Task: estimate the DFT-r2SCAN result for ZnNa$_{2}$GeO$_{4}$ (Pc, #7).
Answer: energy above the hull (EAH) 0.0 meV/atom, cohesive energy (E$_{coh}$) 4.25 eV/atom and mass per unit volume 3.89 g/cm³

Q: What does r2SCAN+U+rVV10 give for RbSrCo2Br8 (P-1)?
A: The energy above the hull (EAH) is 106 meV/atom and the mass per unit volume is 3.92 g/cm³.

Q: What does DFT-r2SCAN give for BaZn$_{2}$P$_{2}$O$_{8}$ (P2$_{1}$/c, #14)?
A: The energy above the hull (EAH) is 0.0 meV/atom, the cohesive energy (E$_{coh}$) is 5.16 eV/atom and the mass per unit volume is 3.96 g/cm³.

Q: What does r2SCAN+rVV10 give for CaAs$_{4}$ (P4$_{1}$2$_{1}$2, #92)?
A: The energy above the hull (EAH) is 47 meV/atom, the cohesive energy (E$_{coh}$) is 3.40 eV/atom and the mass per unit volume is 4.21 g/cm³.

Task: estimate the r2SCAN+rVV10 result for MnHg$_{2}$Te$_{3}$ (P3m1, #156).
Answer: energy above the hull (EAH) 17 meV/atom, cohesive energy (E$_{coh}$) 2.36 eV/atom, mass per unit volume 6.95 g/cm³ and energy of formation including the spin-orbit interaction -0.288 eV/atom

Q: What does r2SCAN+rVV10 give for C$_{7}$H$_{9}$FO$_{2}$ (C2/c, #15)?
A: The energy above the hull (EAH) is 242 meV/atom, the cohesive energy (E$_{coh}$) is 4.65 eV/atom and the mass per unit volume is 1.44 g/cm³.

Task: estimate the r2SCAN+U result for Mo$_{2}$Fe$_{2}$Ca$_{3}$O$_{12}$ (P1, #1).
Answer: energy above the hull (EAH) 101 meV/atom and mass per unit volume 4.56 g/cm³

Q: What does DFT-r2SCAN give for AuCaF$_{4}$ (I4/mcm, #140)?
A: The energy above the hull (EAH) is 63 meV/atom, the cohesive energy (E$_{coh}$) is 4.12 eV/atom, the mass per unit volume is 6.14 g/cm³ and the energy of formation including the spin-orbit interaction is -2.621 eV/atom.